DFT results

Within DFT-PBEsol, Au₂CuIn (Fm-3m, no. 225) is found to have a conventional cell volume (16 atoms) of 265.8 Å³.
Within SevenNet-0 (machine-learned potential), Ge₅Si₃ (P3m1, no. 156) is found to have a conventional cell volume of 178.3 Å³, a number of formula units Z of 1 and a volume per atom of 22.29 Å³.
Within r2SCAN+U, NiVO₄ (Cmcm, no. 63) is found to have a conventional cell volume (24 atoms) of 267.8 Å³.
defect chalcopyrite cadmium indium telluride was studied in DFT-r2SCAN, where its conventional cell volume equals 509.0 Å³ and its number of formula units Z equals 2.